Calculated properties

crystal  space group  functional  result
Ca$_{8}$IrSn$_{2}$  No. 12  r2SCAN  volume of the conventional unit cell (Z = 2) 671.0 Å³
Y6Rh2Al5GaGe4  Amm2  r2SCAN  cell volume 706.7 Å³; number of formula units Z 2
CaBi$_{2}$O$_{6}$  No. 162  r2SCAN  unit cell volume (9 atoms) 132.7 Å³
YO(OH)  R3  PBE  volume of the unit cell (hexagonal axes) 536.2 Å³; number of atoms in the cell 48
Sc$_{2}$GaTe  No. 12  r2SCAN  unit cell volume (Z = 4) 386.9 Å³; volume per atom 24.18 Å³
PdPtSn  P21/m  PBEsol  unit cell volume 102.4 Å³; number of formula units Z 2; volume per atom 17.07 Å³
Sb$_{2}$AsS$_{2}$  No. 12  SCAN+rVV10  unit-cell volume (Z = 4) 489.6 Å³
ZrTiAs$_{2}$  No. 187  PET-OMat-S (machine-learned potential)  cell volume 152.2 Å³; number of formula units Z 2
Zr$_{6}$Al$_{2}$GaN$_{3}$  No. 12  SevenNet-0 (machine-learned potential)  volume of the conventional unit cell 399.6 Å³; number of formula units Z 2; volume per atom 16.65 Å³
zinc-blende aluminium antimonide  -  PBE  unit cell volume 244.2 Å³; number of formula units Z 4
Sr2YBiO2Te3  Cm  r2SCAN  volume of the unit cell (Z = 2) 506.1 Å³
HfMn5Rh6  C2/m  r2SCAN  conventional cell volume 347.8 Å³; number of atoms in the cell 24